Computed values

Task: estimate the vdW-DF2 result for δ-WN [P-6m2].
Answer: unit cell volume 22.20 Å³ and number of formula units Z 1

Task: estimate the DFT-HSE06 result for MgBe3O4 [I-42m].
Answer: volume of the conventional unit cell (16 atoms) 126.2 Å³

Task: estimate the DFT-PBEsol result for breithauptite (NiSb) [P63/mmc].
Answer: volume of the conventional unit cell (4 atoms) 67.38 Å³

Q: What does DFT-PBEsol give for Nb5S4 [I4/m]?
A: The cell volume V is 302.1 Å³ and the number of atoms in the cell is 18.

Task: estimate the DFT-PBE result for La2FeAlO6 [P4/mmm].
Answer: unit cell volume (10 atoms) 112.6 Å³ and volume per atom 11.26 Å³

Task: estimate the DFT-PBEsol result for ordered Cd0.5Zn0.5Te [P3m1].
Answer: unit cell volume 124.2 Å³, number of atoms in the cell 4 and volume per atom 31.06 Å³

Task: estimate the MACE-MPA-0 (machine-learned potential) result for CdCu2O3 [Pmmn].
Answer: cell volume (Z = 2) 151.9 Å³

Task: estimate the BLYP result for perovskite holmium cobaltite.
Answer: volume of the conventional unit cell (20 atoms) 215.6 Å³

Task: estimate the DFT-PBEsol result for Y2Ni2Te [P-6m2].
Answer: unit cell volume (Z = 1) 107.3 Å³

Task: estimate the DFT (LDA) result for Mo2PtAg [Pmm2].
Answer: unit cell volume (4 atoms) 59.98 Å³

Task: estimate the SevenNet-0 (machine-learned potential) result for Co2Fe5Ni5 [C2/m].
Answer: conventional cell volume (24 atoms) 269.5 Å³

Task: estimate the DFT-r2SCAN result for NbNi2Al [P4/mmm].
Answer: cell volume V (4 atoms) 51.39 Å³

Task: estimate the r2SCANh result for Pb2LaCl2F5 [Imm2].
Answer: cell volume V 345.6 Å³ and number of atoms in the cell 20

Task: estimate the PET-OMat-S (machine-learned potential) result for Cs4V2S5 [Cm].
Answer: unit cell volume 959.8 Å³ and number of atoms in the cell 22

Q: What does DFT-PBEsol give for Ga5Al3As8 [R3m]?
A: The unit cell volume (hexagonal axes) is 1094 Å³ and the number of formula units Z is 3.

Q: What does DFT-r2SCAN give for FePt4Zn3 [Pmma]?
A: The volume of the conventional unit cell is 226.6 Å³ and the number of formula units Z is 2.